| crystal | space group | method | result |
|---|---|---|---|
| galena (PbS) | Fm-3m | DFT-PBEsol | cell volume V 205.6 Å³; number of formula units Z 4; volume per atom 25.70 Å³ |
| Na2LiAu3C6 | R32 | DFT-r2SCAN | volume of the unit cell (hexagonal axes) 696.1 Å³; number of formula units Z 3 |
| Ni3GeTe4 | I-42m | DFT-HSE06 | volume of the conventional unit cell 382.4 Å³; number of atoms in the cell 16 |
| PdTe2 | P-3m1 | r2SCAN+SOC | cell volume 75.42 Å³; number of atoms in the cell 3; volume per atom 25.14 Å³ |
| Al5AsSb4 | R3m | PET-OMat-S (machine-learned potential) | volume of the conventional unit cell (hexagonal axes) 865.6 Å³; number of formula units Z 3 |
| HfTaO4 | Cmmm | DFT-PBE | cell volume V (12 atoms) 148.8 Å³; volume per atom 12.40 Å³ |
| Cd2HgO3 | R-3m | vdW-DF2 | cell volume (hexagonal axes) 304.7 Å³; number of atoms in the cell 18 |
| NaGdTiGeO6 | Pc | r2SCAN+U | unit cell volume (Z = 2) 213.8 Å³ |
| V6MoSi | Pm-3 | DFT-PBEsol | unit-cell volume 105.8 Å³; number of formula units Z 1 |
| KCdCO3F | P-6m2 | DFT-r2SCAN | volume of the unit cell 97.42 Å³; number of atoms in the cell 7 |
| AlB2-type WB2 | P6/mmm | OFR2 | unit-cell volume (3 atoms) 26.29 Å³; volume per atom 8.764 Å³ |
| Na4Np3PuS8 | R-3m | DFT-r2SCAN | cell volume V (hexagonal axes, 48 atoms) 1153 Å³ |
| SrInN | P4/nmm | DFT-PBEsol | unit cell volume 121.5 Å³; number of atoms in the cell 6; volume per atom 20.25 Å³ |
| CdSnO2 | P4mm | DFT (LDA) | cell volume V (Z = 1) 64.19 Å³; volume per atom 16.05 Å³ |
| RbSnCl3 | R3c | r2SCAN+rVV10 | cell volume (hexagonal axes, 30 atoms) 951.9 Å³ |
| HfMoSe5 | I4mm | PET-OMat-S (machine-learned potential) | unit cell volume 571.7 Å³; number of formula units Z 2 |